Computed values

BaAu2SnSe3S [#1] / r2SCAN+rVV10 / volume of the unit cell: 224.8 Å³ / number of atoms in the cell: 8 / volume per atom: 28.10 Å³
Ta4Co3IrGe4 [#6] / PBEsol / volume of the unit cell (Z = 1): 168.5 Å³
GeV2O6 [C2/m] / r2SCAN+U / volume of the unit cell: 182.2 Å³ / number of atoms in the cell: 18
YbAgGe [#189] / vdW-DF2 / volume of the unit cell (9 atoms): 212.1 Å³
AcBN2 [#2] / r2SCAN+rVV10 / volume of the unit cell (Z = 6): 331.2 Å³ / volume per atom: 13.80 Å³
Ti3TaC2N2 [R-3m] / PET-OMAD-S (machine-learned potential) / volume of the unit cell (hexagonal axes, 24 atoms): 236.7 Å³ / volume per atom: 9.864 Å³
Sn7GeO16 [Immm] / HSE06 / volume of the unit cell (48 atoms): 560.2 Å³
AgLaPtAu [#160] / PET-MAD-S 1.6 (machine-learned potential) / volume of the unit cell (hexagonal axes): 268.1 Å³ / number of atoms in the cell: 12